[r²SCAN+rVV10] lanthanum bismuth arsenide (La6BiAs5) (No. 12): energy above hull = 22 meV/atom, cohesive energy = 5.33 eV/atom, states at Fermi level = 0.04 per eV per atom, unenhanced Sommerfeld coefficient = 1.1 mJ/(mol K²), density = 6.42 g/cm³, formation energy with spin-orbit coupling = -1.728 eV/atom
[r2SCAN meta-GGA] tantalum platinum carbide (Ta4PtC2) (No. 63): energy above hull = 51 meV/atom, cohesive energy = 8.21 eV/atom, states at Fermi level = 0.36 per eV per atom, unenhanced Sommerfeld coefficient = 6.02 mJ/(mol K²), density = 15.95 g/cm³, formation energy with spin-orbit coupling = -0.679 eV/atom
[r2SCAN meta-GGA] Ta3V8W intermetallic (No. 156): energy above hull = 7 meV/atom, cohesive energy = 5.89 eV/atom, states at Fermi level = 0.53 per eV per atom, unenhanced Sommerfeld coefficient = 15.0 mJ/(mol K²), density = 10.68 g/cm³, formation energy with spin-orbit coupling = -0.125 eV/atom
[r2SCAN meta-GGA] SrYPt2Ga2 intermetallic (No. 164): energy above hull = 16 meV/atom, cohesive energy = 4.87 eV/atom, states at Fermi level = 0.53 per eV per atom, unenhanced Sommerfeld coefficient = 7.44 mJ/(mol K²), density = 8.89 g/cm³, formation energy with spin-orbit coupling = -1.031 eV/atom
[r2SCAN meta-GGA] YCoZn11 intermetallic (No. 12): energy above hull = 31 meV/atom, cohesive energy = 2.12 eV/atom, states at Fermi level = 0.36 per eV per atom, unenhanced Sommerfeld coefficient = 11.0 mJ/(mol K²), density = 7.49 g/cm³
[r²SCAN+rVV10] CsRbPo4 (P4/mmm): energy above hull = 45 meV/atom, cohesive energy = 2.53 eV/atom, states at Fermi level = 0.31 per eV per atom, unenhanced Sommerfeld coefficient = 4.38 mJ/(mol K²), density = 6.42 g/cm³, formation energy with spin-orbit coupling = -0.595 eV/atom
[r2SCAN meta-GGA] MgNiRh2 intermetallic (No. 119): energy above hull = 105 meV/atom, cohesive energy = 4.46 eV/atom, states at Fermi level = 0.91 per eV per atom, unenhanced Sommerfeld coefficient = 8.56 mJ/(mol K²), density = 8.95 g/cm³
[r2SCAN meta-GGA] MnRh2Zn (P4/mmm): energy above hull = 6 meV/atom, cohesive energy = 4.35 eV/atom, states at Fermi level = 0.64 per eV per atom, unenhanced Sommerfeld coefficient = 6.08 mJ/(mol K²), density = 10 g/cm³
[r2SCAN meta-GGA] CaZn2In intermetallic (No. 51): energy above hull = 33 meV/atom, cohesive energy = 2.22 eV/atom, states at Fermi level = 0.33 per eV per atom, unenhanced Sommerfeld coefficient = 3.12 mJ/(mol K²), density = 5.69 g/cm³
[r2SCAN meta-GGA] LaMg6Ag6 intermetallic (No. 71): energy above hull = 48 meV/atom, cohesive energy = 2.60 eV/atom, states at Fermi level = 0.52 per eV per atom, unenhanced Sommerfeld coefficient = 16.0 mJ/(mol K²), density = 5.82 g/cm³
[r2SCAN meta-GGA] Zr2IrPd intermetallic (No. 11): energy above hull = 0.0 meV/atom, cohesive energy = 6.51 eV/atom, states at Fermi level = 0.72 per eV per atom, unenhanced Sommerfeld coefficient = 6.84 mJ/(mol K²), density = 10.69 g/cm³, formation energy with spin-orbit coupling = -0.858 eV/atom
[r2SCAN meta-GGA] thallium fluoride (Tl2F5) (No. 15): energy above hull = 69 meV/atom, cohesive energy = 3.18 eV/atom, states at Fermi level = 0.17 per eV per atom, unenhanced Sommerfeld coefficient = 2.73 mJ/(mol K²), density = 8.60 g/cm³, formation energy with spin-orbit coupling = -1.912 eV/atom
[r2SCAN meta-GGA] Sc6Sb2Te3Se (No. 12): energy above hull = 49 meV/atom, cohesive energy = 4.55 eV/atom, states at Fermi level = 0.48 per eV per atom, unenhanced Sommerfeld coefficient = 13.7 mJ/(mol K²), density = 5.47 g/cm³, formation energy with spin-orbit coupling = -1.329 eV/atom
[r2SCAN meta-GGA] Ta2CrPt9 intermetallic (No. 123): energy above hull = 19 meV/atom, cohesive energy = 6.50 eV/atom, states at Fermi level = 0.25 per eV per atom, unenhanced Sommerfeld coefficient = 7.2 mJ/(mol K²), density = 19.41 g/cm³, formation energy with spin-orbit coupling = -0.600 eV/atom
[r2SCAN meta-GGA] MoLaAsO (No. 129): energy above hull = 0.0 meV/atom, cohesive energy = 5.79 eV/atom, states at Fermi level = 0.33 per eV per atom, unenhanced Sommerfeld coefficient = 3.16 mJ/(mol K²), density = 7.20 g/cm³
[r2SCAN meta-GGA] yttrium scandium gallium germanide (YScGaGe) (No. 38): energy above hull = 53 meV/atom, cohesive energy = 4.56 eV/atom, states at Fermi level = 0.40 per eV per atom, unenhanced Sommerfeld coefficient = 3.76 mJ/(mol K²), density = 5.36 g/cm³
[r²SCAN+rVV10] Cs3Pu2ZrS6 (C2/m): energy above hull = 30 meV/atom, cohesive energy = 4.73 eV/atom, states at Fermi level = 0.44 per eV per atom, unenhanced Sommerfeld coefficient = 12.4 mJ/(mol K²), density = 5.69 g/cm³, formation energy with spin-orbit coupling = -1.864 eV/atom
[r2SCAN meta-GGA] MgZrPtAu intermetallic (No. 216): energy above hull = 84 meV/atom, cohesive energy = 4.95 eV/atom, states at Fermi level = 0.52 per eV per atom, unenhanced Sommerfeld coefficient = 4.92 mJ/(mol K²), density = 11.7 g/cm³, formation energy with spin-orbit coupling = -0.824 eV/atom
[r2SCAN meta-GGA] palladium indium bismuth telluride (Pd7InBi2Te2) (No. 139): energy above hull = 64 meV/atom, cohesive energy = 3.69 eV/atom, states at Fermi level = 0.35 per eV per atom, unenhanced Sommerfeld coefficient = 10.0 mJ/(mol K²), density = 10 g/cm³, formation energy with spin-orbit coupling = -0.325 eV/atom
[r2SCAN meta-GGA] ScTi2Pt9 intermetallic (No. 123): energy above hull = 0.0 meV/atom, cohesive energy = 6.38 eV/atom, states at Fermi level = 0.31 per eV per atom, unenhanced Sommerfeld coefficient = 8.8 mJ/(mol K²), density = 17.17 g/cm³, formation energy with spin-orbit coupling = -0.983 eV/atom
[r2SCAN meta-GGA] Ir2RhCo2Ca2B4 (No. 69): energy above hull = 56 meV/atom, cohesive energy = 5.81 eV/atom, states at Fermi level = 0.41 per eV per atom, unenhanced Sommerfeld coefficient = 10.6 mJ/(mol K²), density = 8.43 g/cm³, formation energy with spin-orbit coupling = -0.528 eV/atom
[r2SCAN meta-GGA] ErPdAl (Pnma): energy above hull = 0.0 meV/atom, states at Fermi level = 0.40 per eV per atom, unenhanced Sommerfeld coefficient = 2.82 mJ/(mol K²), density = 8.65 g/cm³
[r2SCAN meta-GGA] Mn2CoAl intermetallic (No. 99): energy above hull = 37 meV/atom, cohesive energy = 3.98 eV/atom, states at Fermi level = 0.52 per eV per atom, unenhanced Sommerfeld coefficient = 4.88 mJ/(mol K²), density = 6.35 g/cm³
[r²SCAN+rVV10] cobalt niobium telluride (CoNb3Te8) (No. 187): energy above hull = 48 meV/atom, cohesive energy = 4.19 eV/atom, states at Fermi level = 0.48 per eV per atom, unenhanced Sommerfeld coefficient = 13.7 mJ/(mol K²), density = 7.12 g/cm³, formation energy with spin-orbit coupling = -0.404 eV/atom
[r2SCAN meta-GGA] yttrium vanadium germanide (Y2V3Ge4) (No. 14): energy above hull = 0.0 meV/atom, cohesive energy = 4.86 eV/atom, states at Fermi level = 0.38 per eV per atom, unenhanced Sommerfeld coefficient = 8.01 mJ/(mol K²), density = 6.48 g/cm³
[r2SCAN meta-GGA] titanium vanadium sulfide (TiV3S8) (No. 186): energy above hull = 83 meV/atom, cohesive energy = 4.61 eV/atom, states at Fermi level = 0.18 per eV per atom, unenhanced Sommerfeld coefficient = 5.3 mJ/(mol K²), density = 3.44 g/cm³
[r2SCAN meta-GGA] SrInSn intermetallic (No. 187): energy above hull = 97 meV/atom, cohesive energy = 3.02 eV/atom, states at Fermi level = 0.39 per eV per atom, unenhanced Sommerfeld coefficient = 2.73 mJ/(mol K²), density = 5.52 g/cm³, formation energy with spin-orbit coupling = -0.540 eV/atom
[r2SCAN meta-GGA] Sr2Ir3InGa4 intermetallic (No. 115): energy above hull = 114 meV/atom, cohesive energy = 4.41 eV/atom, states at Fermi level = 0.46 per eV per atom, unenhanced Sommerfeld coefficient = 10.7 mJ/(mol K²), density = 9.52 g/cm³, formation energy with spin-orbit coupling = -0.519 eV/atom
[r2SCAN meta-GGA] Pt5CuZn4 (P4/mmm): energy above hull = 8 meV/atom, cohesive energy = 4.36 eV/atom, states at Fermi level = 0.26 per eV per atom, unenhanced Sommerfeld coefficient = 6.0 mJ/(mol K²), density = 15.43 g/cm³, formation energy with spin-orbit coupling = -0.513 eV/atom
[r²SCAN+rVV10] PtTe2Se2 (No. 12): energy above hull = 105 meV/atom, cohesive energy = 3.47 eV/atom, states at Fermi level = 0.22 per eV per atom, unenhanced Sommerfeld coefficient = 2.60 mJ/(mol K²), density = 7.31 g/cm³, formation energy with spin-orbit coupling = -0.152 eV/atom
[r2SCAN meta-GGA] ZrNbSnC (P-3m1): energy above hull = 4 meV/atom, cohesive energy = 6.43 eV/atom, states at Fermi level = 0.35 per eV per atom, unenhanced Sommerfeld coefficient = 3.32 mJ/(mol K²), density = 7.71 g/cm³, formation energy with spin-orbit coupling = -0.680 eV/atom
[r2SCAN meta-GGA] Ba2AgO2Cl2 (I4/mmm): energy above hull = 0.0 meV/atom, cohesive energy = 4.41 eV/atom, states at Fermi level = 0.10 per eV per atom, unenhanced Sommerfeld coefficient = 1.61 mJ/(mol K²), density = 5.37 g/cm³